Calculated properties

Within PET-OMat-S (machine-learned potential), rhombohedral Sn4CuAu2 (R-3m) is found to have a cell volume (hexagonal axes, 21 atoms) of 493.6 Å³.